MnRhPdSn (space group I-4m2) was studied in DFT-r2SCAN, where its energy above hull equals 43 meV/atom, its cohesive energy equals 4.53 eV/atom, its states at Fermi level equals 0.36 per eV per atom, its unenhanced Sommerfeld coefficient equals 3.40 mJ/(mol K²), its density equals 10.07 g/cm³ and its formation energy with spin-orbit coupling equals -0.515 eV/atom. A (111) film of Sr2Rh (about 8 Å thick, with La for the outermost Sr) was studied in PBEsol+DMFT, where its electronic heat capacity coefficient γ equals 8.970 mJ/(mol K²). Within r2SCAN+U, Na3CrF6 (space group P21/c) is found to have an isochoric heat capacity (50 K) of 41 J/(mol K), an isochoric heat capacity (100 K) of 107 J/(mol K), an isochoric heat capacity (200 K) of 182 J/(mol K), an isochoric heat capacity (298 K) of 213 J/(mol K), an isochoric heat capacity (600 K) of 239 J/(mol K) and an isochoric heat capacity (1000 K) of 246 J/(mol K). Ge2SiAs3 (space group C2/m) was studied in r2SCAN+rVV10, where its vibrational entropy (50 K) equals 21.6 J/(mol K), its vibrational entropy (100 K) equals 62.4 J/(mol K), its vibrational entropy (200 K) equals 133.8 J/(mol K), its vibrational entropy (298 K) equals 185.4 J/(mol K), its vibrational entropy (600 K) equals 285.0 J/(mol K) and its vibrational entropy (1000 K) equals 360.0 J/(mol K). Within PBEsol+DMFT, B2 NiAl (space group Pm-3m) (+4.5% shear strain between [110] and [001]) is found to have an electronic heat capacity coefficient γ of 1.998 mJ/(mol K²). Within r2SCAN+U, Cr(SeO3)F (space group P-1) is found to have a vibrational entropy (50 K) of 6.0 J/(mol K), a vibrational entropy (100 K) of 26.4 J/(mol K), a vibrational entropy (200 K) of 73.2 J/(mol K), a vibrational entropy (298 K) of 113.4 J/(mol K), a vibrational entropy (600 K) of 202.2 J/(mol K) and a vibrational entropy (1000 K) of 274.8 J/(mol K). Within DFT-r2SCAN, SnAgEr (space group P63mc) (remark: 4f levels left out) is found to have an energy above hull of 0.0 meV/atom, a states at Fermi level of 0.12 per eV per atom, an unenhanced Sommerfeld coefficient of 0.87 mJ/(mol K²), a density of 9.40 g/cm³ and a formation energy with spin-orbit coupling of -0.635 eV/atom. Within DFT-r2SCAN, YSiO (space group R-3m) is found to have a vibrational entropy (50 K) of 3.0 J/(mol K), a vibrational entropy (100 K) of 14.7 J/(mol K), a vibrational entropy (200 K) of 42.0 J/(mol K), a vibrational entropy (298 K) of 64.8 J/(mol K), a vibrational entropy (600 K) of 112.2 J/(mol K) and a vibrational entropy (1000 K) of 149.4 J/(mol K). bismuth (Bi) (space group Pmmn) was studied in r2SCAN+rVV10, where its energy above hull equals 36 meV/atom, its cohesive energy equals 2.51 eV/atom, its states at Fermi level equals 0.18 per eV per atom, its unenhanced Sommerfeld coefficient equals 0.43 mJ/(mol K²), its density equals 9.99 g/cm³ and its formation energy with spin-orbit coupling equals 0.043 eV/atom. When Bi (R-3m) is measured, the cohesive energy is 2.172 eV per atom (enthalpy of atomisation) and the Sommerfeld coefficient is 0.008 mJ/(mol K²). When Bi (rhombohedral, R-3m) is measured, the density is 9.78 g/cm³ (293 K). Within DFT-r2SCAN, NbVSn (space group I4mm) is found to have an energy above hull of 87 meV/atom, a cohesive energy of 4.89 eV/atom, a states at Fermi level of 0.43 per eV per atom, an unenhanced Sommerfeld coefficient of 3.03 mJ/(mol K²), a density of 8.27 g/cm³ and a formation energy with spin-orbit coupling of -0.103 eV/atom. Within DFT-r2SCAN, Ti2MoAl3 (space group Cmmm) is found to have an energy above hull of 35 meV/atom, a cohesive energy of 4.68 eV/atom, a states at Fermi level of 0.57 per eV per atom, an unenhanced Sommerfeld coefficient of 8.10 mJ/(mol K²) and a density of 4.83 g/cm³. Co2CsP2 (space group I4/mmm) was studied in DFT-r2SCAN, where its energy above hull equals 0.0 meV/atom, its cohesive energy equals 3.95 eV/atom, its states at Fermi level equals 0.36 per eV per atom, its unenhanced Sommerfeld coefficient equals 4.25 mJ/(mol K²) and its density equals 5.28 g/cm³. Within DFT-r2SCAN, Cu3Pt4Pd2 (space group P3m1) is found to have an energy above hull of 76 meV/atom, a cohesive energy of 4.80 eV/atom, a states at Fermi level of 0.84 per eV per atom, an unenhanced Sommerfeld coefficient of 17.91 mJ/(mol K²), a density of 15.29 g/cm³ and a formation energy with spin-orbit coupling of -0.056 eV/atom. Within DFT-r2SCAN, In2LaCa (space group P4/mmm) is found to have an energy above hull of 18 meV/atom, a cohesive energy of 3.31 eV/atom, a states at Fermi level of 0.52 per eV per atom, an unenhanced Sommerfeld coefficient of 4.88 mJ/(mol K²) and a density of 5.65 g/cm³. a NiAs-type cobalt monoantimonide(11-20) slab (CoSb) (space group P63/mmc) (7.6 Å thin film) was studied in PBEsol+DMFT, where its electronic heat capacity coefficient γ equals 10.032 mJ/(mol K²). Ti6AlC4 (space group Cmcm) was studied in DFT-r2SCAN, where its energy above hull equals 54 meV/atom, its cohesive energy equals 6.49 eV/atom, its states at Fermi level equals 0.41 per eV per atom, its unenhanced Sommerfeld coefficient equals 10.6 mJ/(mol K²) and its density equals 4.53 g/cm³.